Calculated properties

Bi1 F6 Hg1 Rb1 (P312, No. 149) by PET-MAD-S 1.6 (machine-learned potential) → lowest zone-center optical phonon frequency (negative if imaginary) -47.79 cm-1
sodalite-type Ca₄Al₆O₁₃ by r²SCAN (remark: signs depend on the cell's orientation) → piezoelectric stress constant (e14) 0.33 C/m2
CsPd(SO4)2 (P-1) by HSE06 → maximum magnitude of the atomic-sphere moment μ(Pd) 0.44 μ_B
atokite (Pd₃Sn), substitutional gallium impurity at the palladium site, 1 out of 24 by MACE-MPA-0+D3(BJ) (machine-learned potential) → energy of substitution -0.01 eV
beta-Ca₂SiO₄ (P2₁/c, No. 14), substitutional lithium impurity at the calcium site, Wyckoff 4e, x = 0.3, y = 0.66, z = 0.57 by r²SCAN with HSE06 band edges (remark: further charges may be stable) → emission linewidth at 300 K for electron capture by the 0 charge state 0.86 eV
SnGe3S4 (Pm) by r²SCAN and r²SCAN+rVV10 (remark: signs depend on the cell's orientation) → linear electro-optic coefficient r33 3.68 pm/V, linear electro-optic coefficient r13 1.14 pm/V, linear electro-optic coefficient r11 1.07 pm/V, linear electro-optic coefficient r51 0.80 pm/V, linear electro-optic coefficient r62 -0.70 pm/V, linear electro-optic coefficient r53 0.29 pm/V
Nb3Se4 (P63/m) by r²SCAN → compression modulus 77 GPa
At1 H1 Li2 O1 (Pnma, No. 62) by r²SCAN → principal EFG component Vzz at the Li site 0.21 ×10²¹ V/m², electric field gradient asymmetry η at the lithium nucleus 0.88, absolute value of the nuclear quadrupole coupling constant of lithium 0.206 MHz, Li NQR frequency ν_NQR (highest line) 0.115 MHz, principal EFG component Vzz at the O site 12.5 ×10²¹ V/m², electric field gradient asymmetry η at the oxygen nucleus 0.06
Cr2 N7 Sr5 (P1̄, No. 2) by r²SCAN → modulus of rigidity (G) 44 GPa, Young's modulus E 113 GPa
C9H7I2Mo (P-1) by r²SCAN+rVV10 shifted to the HSE06 gap → calculated E_onset − Eg 0.38 eV, direct absorption onset at α = 10 μm⁻¹ 3.70 eV, α_direct at λ = 589 nm 0.00 per μm, maximum theoretical PV efficiency for a 0.5-micrometer-thick absorber (direct absorption only) 10.7 %
ScAuP2 (P4/nmm) by r²SCAN → ε2 at 0.5 eV excluding the intraband (Drude) term 22, ε2 at 0.75 eV excluding the intraband (Drude) term 22, ε2 at 1 eV excluding the intraband (Drude) term 21, ε2 at 1.25 eV excluding the intraband (Drude) term 20, ε2 at 1.5 eV excluding the intraband (Drude) term 21, ε2 at 2 eV excluding the intraband (Drude) term 24
Hf1 N2 Sc1 (P6₃/mmc, No. 194) by r²SCAN → ε2 at 3 eV excluding the intraband (Drude) term 2.6, ε2 at 5 eV excluding the intraband (Drude) term 6.9
Ga1 O6 Sc3 (R3̄, No. 148) by r²SCAN → wavenumber shift per unit pressure of the highest-lying mode 5.0 cm-1/GPa, Grüneisen parameter γi of the highest-wavenumber mode 1.36, minimum mode Grüneisen parameter γ_min (ω ≥ 50 cm-1) 0.2, bulk modulus B 190 GPa
ThOs2Si2 (I4/mmm) by r²SCAN → electron–phonon coupling constant λ 0.34, relative contribution of the three lowest phonon branches to λ 38 %, Tc 0.00 K, anisotropic superconducting transition temperature 0.00 K, Sommerfeld constant γ including the electron-phonon factor (1 + λ) 7.5 mJ/(K² mol of formula units), spin-summed density of states at the Fermi energy 0.48 per eV per atom
O6 Sc2 W1 (P4₂/mnm, No. 136), n-type carriers by r²SCAN + spin-orbit coupling → S at carrier concentration 1e+18 cm⁻³ and T = 900 K -770 μV/K, S at carrier concentration 1e+19 cm⁻³ and T = 900 K -572 μV/K, S at carrier concentration 1e+20 cm⁻³ and T = 900 K -374 μV/K, S at carrier concentration 1e+21 cm⁻³ and T = 900 K -178 μV/K
Sc2O2S (P63/mmc), Zr on Sc's site by HSE06 → (1+/0) donor level above the valence band 3.05 eV, (1+/0) donor level below the conduction band 0.13 eV
Hf1 S8 W2 (P3̄m1, No. 164) by r²SCAN+D3(BJ) → ΔEf -0.67 eV per atom
Ir1 O6 Y3 (R3̄, No. 148), substitutional fluorine impurity at the oxygen site, Wyckoff position 18f (0.04, 0.21, 0.4), at the chemical potential limit most favorable to the defect by r²SCAN with HSE06 band edges → energy of formation for net charge +1 with the electron chemical potential at the VBM 0.53 eV, energy of formation for net charge 0 with the electron chemical potential at the VBM 2.38 eV, energy of formation for net charge -1 with the electron chemical potential at the VBM 4.25 eV
Ca1 O6 Sr5 (C2/m, No. 12) by rigid-ion Morse (force field) (remark: without LO-TO splitting) → highest-frequency Γ mode without LO–TO splitting 479 cm-1
SrAu4Zn2Al (R-3m) by r²SCAN → ε2 at 0.5 eV excluding the intraband (Drude) term 49, ε2 at 0.75 eV excluding the intraband (Drude) term 65, ε2 at 1 eV excluding the intraband (Drude) term 36, ε2 at 1.25 eV excluding the intraband (Drude) term 28, ε2 at 1.5 eV excluding the intraband (Drude) term 21, ε2 at 2 eV excluding the intraband (Drude) term 19
Rb2KCaCl5 (Immm) by r²SCAN+rVV10 shifted to the HSE06 gap → direct absorption onset at α = 1 μm⁻¹ 6.00 eV, calculated E_onset − Eg 0.27 eV, direct absorption onset at α = 10 μm⁻¹ 7.09 eV, α_direct at λ = 589 nm 0.00 per μm, maximum theoretical PV efficiency for a 0.5-micrometer-thick absorber (direct absorption only) 0.0 %
Mg1 Mn1 Ru2 (P4/mmm, No. 123) by r²SCAN → absolute value of the nuclear quadrupole coupling constant of manganese 3.44 MHz, Mn NQR frequency ν_NQR (highest line) 1.03 MHz
F1 Si64 (P4̄3m, No. 215) by r²SCAN → volume per atom 19.9 Å³/atom
CrVO4-type InPO₄ (Cmcm, No. 63) by r²SCAN → root-mean-square displacement of In along one axis at 298 K 0.074 angstrom, root-mean-square displacement of P along one axis at 298 K 0.066 angstrom, root-mean-square displacement of O along one axis at 298 K 0.086 angstrom